Computed values

## Y3Zr (Pm-3m)
SOGGA results
unit cell volume (Z = 1): 111.3 Å³

## LaThPd2As2O2 (P4mm)
DFT (r2SCAN) results
volume of the unit cell (8 atoms): 143.7 Å³

## Y2AgP2O (C2/m)
MACE-MPA-0 (machine-learned potential) results
volume of the unit cell (24 atoms): 453.2 Å³

## PbBiO2Br (Cmcm)
vdW-DF3-opt2 results
unit-cell volume: 413.4 Å³
number of atoms in the cell: 20

## CdNi3XeO8 (R-3m)
r2SCAN+U results
unit cell volume (hexagonal axes): 556.9 Å³
number of atoms in the cell: 39

## La3AlS6 (P3m1)
DFT (r2SCAN) results
volume of the conventional unit cell: 248.4 Å³
number of atoms in the cell: 10
volume per atom: 24.84 Å³

## rock-salt MnTe
DFT-LDA results
remark: not the ground state
unit cell volume: 163.3 Å³
number of formula units Z: 4

## MnCu2P2 (P-3m1)
DFT (r2SCAN) results
unit cell volume: 71.85 Å³
number of formula units Z: 1
volume per atom: 14.37 Å³

## Cd2BiSbGa2S8 (C2)
DFT (PBE) results
volume of the conventional unit cell (28 atoms): 750.4 Å³
volume per atom: 26.80 Å³

## TiN (P63/mmc)
DFT (PBEsol) results
unit cell volume (4 atoms): 43.77 Å³

## Mn2Au2SnSb (P-4m2)
DFT (r2SCAN) results
conventional cell volume: 130.0 Å³
number of atoms in the cell: 6

## NbMoN2 (Pmm2)
DFT (PBE) results
unit cell volume (Z = 1): 42.10 Å³